Q: What does PET-MAD-S 1.6+D3(BJ) (machine-learned potential) give for Ca3PI3 (Pmm2) (remark: without LO-TO splitting)?
A: The highest zone-center phonon is 302 cm-1.

Q: What does r2SCAN+rVV10 give for C15H10F5NO (Cc)?
A: The quadrupole coupling size (N) is 3.50 MHz and the highest NQR line (N) is 2.89 MHz.